Cl4Cs2F2Sb (No. 2) / r²SCAN+rVV10 / electron effective mass 5.70 m₀
I2Yb (No. 164) / r²SCAN+rVV10 / electron effective mass 0.55 m₀
Ge3S2Se (No. 11) / r²SCAN+rVV10 / electron effective mass 0.22 m₀
C18H14N4 (No. 2) / r²SCAN+rVV10 / electron effective mass 5.10 m₀
Bi3Br4S4Sb (No. 1) / DFT (LDA) / electron effective mass 0.27 m₀
ordered CuIn0.5Al0.5S1.5Te0.25Se0.25 (No. 1), P = 0.5 GPa / DFT-r2SCAN / electron effective mass 0.18 m₀
Ca2CdCl2O2 (No. 12) / DFT-r2SCAN / electron effective mass 0.49 m₀
CuHPO3·2H2O (No. 14) / r²SCAN+rVV10 / electron effective mass 22.00 m₀
CaCd2Sb2 (No. 164) / r²SCAN+rVV10 / electron effective mass 0.16 m₀
Mg2CdPbSeTe3 (Pm) / DFT-PBEsol / electron effective mass 0.25 m₀
FrAl(SO4)2 (P-3) / DFT-r2SCAN / electron effective mass 0.51 m₀
HgKS3Sb (No. 15) / r²SCAN+rVV10 / electron effective mass 0.60 m₀